Computed values

Stillinger-Weber (force field) predicts that Zn6SSe4Te in P3m1 has a unit cell volume of 281.1 Å³, a number of formula units Z of 1 and a volume per atom of 23.42 Å³.
MACE-MPA-0 (machine-learned potential) gives TiTaBa2O6 in P4/mmm a unit-cell volume (Z = 1) of 138.2 Å³.
r2SCAN+SOC gives IrTi3 in Cmcm a cell volume V (16 atoms) of 249.0 Å³ and a volume per atom of 15.56 Å³.
PET-MAD-S 1.6 (machine-learned potential) gives LiNbO3-type SnZnO3 a conventional cell volume (hexagonal axes, 30 atoms) of 337.9 Å³ and a volume per atom of 11.26 Å³.
r2SCAN+U+rVV10 gives CrMg2I6 in C2/m a volume of the unit cell of 612.0 Å³ and a number of atoms in the cell of 18.
r2SCAN gives double perovskite InBa2SbO6 a unit cell volume of 570.0 Å³ and a number of formula units Z of 4.
r2SCAN0 predicts that Ba8Zr7TiO24 in P4mm has a unit-cell volume of 575.2 Å³, a number of formula units Z of 1 and a volume per atom of 14.38 Å³.
HSE06 predicts that InAl2Co6Hf3 in Immm (remark: doubtful) has a unit cell volume (Z = 2) of 366.2 Å³.
MACE-MPA-0 (machine-learned potential) predicts that ilmenite SnCdO3 has a volume of the unit cell (hexagonal axes) of 405.8 Å³, a number of formula units Z of 6 and a volume per atom of 13.53 Å³.
PBEsol predicts that InB2N3 in P3m1 has a unit cell volume (Z = 1) of 52.14 Å³.
r2SCAN+D3(BJ) gives PtPdSr2 in R3m a unit cell volume (hexagonal axes, 12 atoms) of 393.2 Å³.
PET-OMat-S (machine-learned potential) predicts that Mo2N in P4_2/mnm has a conventional cell volume of 74.79 Å³ and a number of atoms in the cell of 6.
r2SCAN predicts that SrCa2Rh in Cmcm has a cell volume (Z = 4) of 513.6 Å³.
PET-OMat-S (machine-learned potential) gives Zn3MgO4 in P-4m2 a volume of the conventional unit cell (8 atoms) of 98.81 Å³ and a volume per atom of 12.35 Å³.
MACE-MPA-0 (machine-learned potential) predicts that CoCr in Pnma has a cell volume of 86.91 Å³ and a number of formula units Z of 4.
r2SCAN gives Ni4YGe in Cmmm a cell volume of 164.6 Å³, a number of formula units Z of 2 and a volume per atom of 13.72 Å³.
PBE gives AuNa2 in I4/mcm a cell volume (Z = 4) of 309.7 Å³.
PET-OMat-S (machine-learned potential) predicts that Eu2BiSb2 in Immm has a cell volume V (10 atoms) of 320.3 Å³.
SevenNet-l3i5 (machine-learned potential) predicts that Cu6Ba3SiGe2 in C2/m has a volume of the conventional unit cell of 532.6 Å³, a number of formula units Z of 2 and a volume per atom of 22.19 Å³.
AM05 predicts that hexagonal antiperovskite Ba3LiN has a unit cell volume of 376.7 Å³, a number of formula units Z of 2 and a volume per atom of 37.67 Å³.
r2SCAN gives SnGe7 in P-43m a unit cell volume (8 atoms) of 195.0 Å³.
PBEsol predicts that Ag3SbO4 in P-43n has a conventional cell volume of 238.3 Å³, a number of formula units Z of 2 and a volume per atom of 14.89 Å³.
r2SCAN+rVV10 gives La3Te4 in I-43d a volume of the conventional unit cell of 904.4 Å³, a number of atoms in the cell of 28 and a volume per atom of 32.30 Å³.
r2SCAN gives PtCuO2 in Pmmm a cell volume (4 atoms) of 47.56 Å³.